| crystal | symmetry | theory | remark | magnetic moment [μB per formula unit] |
|---|---|---|---|---|
| NiCaPI | R3m, No. 160 | DFT (LDA) | - | 0.00 |
| radium iron molybdenum oxide Ra2FeMoO6 | R-3m, No. 166 | DFT (r2SCAN) | the magnetic order is undecided | 4.0 |